First-principles data

Within DFT-PBEsol, RbNbO₃ (P4mm) is found to have a volume of the conventional unit cell of 79.80 Å³ and a number of atoms in the cell of 5.
Within r²SCAN+U+rVV10, CoBO₃ (R3̄c) is found to have a unit cell volume (hexagonal axes) of 233.1 Å³, a number of atoms in the cell of 30 and a volume per atom of 7.770 Å³.
Within DFT-r2SCAN, Ho2CoGa8 (P4/mmm) is found to have a volume of the conventional unit cell of 191.7 Å³ and a number of atoms in the cell of 11.
NbW4V5 (P4/mmm) was studied in PET-OMat-S (machine-learned potential), where its unit cell volume equals 149.2 Å³, its number of atoms in the cell equals 10 and its volume per atom equals 14.92 Å³.
Within PBE+D3(BJ), Te (Pmma) (remark: doubtful) is found to have a cell volume of 127.1 Å³ and a number of atoms in the cell of 4.
Within DFT-r2SCAN, SiO₂ (I4̄2d) is found to have a cell volume V of 179.2 Å³ and a number of formula units Z of 4.
PbCdSe₂ (P6₃mc) was studied in PET-OMat-S (machine-learned potential), where its unit cell volume (8 atoms) equals 252.8 Å³.
Pb2InNbO6 (Fm-3m) was studied in DFT-HSE06, where its volume of the unit cell (40 atoms) equals 548.9 Å³ and its volume per atom equals 13.72 Å³.
HfZr₂S₃ (P4/nmm) was studied in r²SCAN+rVV10, where its unit-cell volume equals 211.0 Å³ and its number of formula units Z equals 2.
Within DFT-PBE, LiNb2AgO6 (R32) is found to have a unit cell volume (hexagonal axes, Z = 3) of 353.4 Å³ and a volume per atom of 11.78 Å³.
Rb₂FeBr₄ (P1̄) was studied in r²SCAN+U, where its volume of the unit cell (Z = 2) equals 513.9 Å³.
AlBN₂ (P6̄m2) was studied in rev-vdW-DF2, where its cell volume equals 53.07 Å³ and its number of atoms in the cell equals 4.
Within DFT (LDA), antiperovskite ZnCo₃C is found to have a cell volume V of 48.92 Å³, a number of formula units Z of 1 and a volume per atom of 9.785 Å³.
Within MS-PBEl, Y2CuGa (Fm-3m) is found to have a unit cell volume of 354.6 Å³ and a number of formula units Z of 4.
Within DFT-r2SCAN, CsRb₂NaGe₂Si₂ (Pnma) is found to have a conventional cell volume (32 atoms) of 1126 Å³ and a volume per atom of 35.18 Å³.
Within r²SCAN+rVV10, RbAgLa₂Br₈ (P2/m) is found to have a conventional cell volume (12 atoms) of 435.8 Å³.
Within DFT-r2SCAN, Y2S3 (C2/m) is found to have a conventional cell volume of 518.4 Å³, a number of formula units Z of 4 and a volume per atom of 25.92 Å³.
GeZrO₃ (Pm3̄m) was studied in DFT-PBE, where its unit cell volume equals 71.06 Å³ and its number of formula units Z equals 1.
Mg₂Pt₃Zn (R3̄m) was studied in MACE-MPA-0 (machine-learned potential), where its volume of the unit cell (hexagonal axes, Z = 3) equals 303.6 Å³.
BaPtSi₃ (I4mm) was studied in mBEEF, where its unit cell volume (Z = 2) equals 192.6 Å³.
HgSiSe (P2₁/m) was studied in PET-OMat-S (machine-learned potential) (remark: doubtful: it relaxed to a cell whose proportions differ from the given one's by over 8%), where its unit-cell volume (Z = 2) equals 154.7 Å³ and its volume per atom equals 25.79 Å³.
Within PET-OMat-S (machine-learned potential), Hf6CrPb2 (P-62m) is found to have a cell volume of 196.3 Å³, a number of atoms in the cell of 9 and a volume per atom of 21.81 Å³.
Within TM, SrMgPt₂Si₂ (P3̄m1) is found to have a cell volume V of 113.0 Å³ and a number of atoms in the cell of 6.
Within PET-OMat-S (machine-learned potential), Mn2NiPd (P4/nmm) (remark: not the ground state) is found to have a conventional cell volume (8 atoms) of 105.5 Å³ and a volume per atom of 13.18 Å³.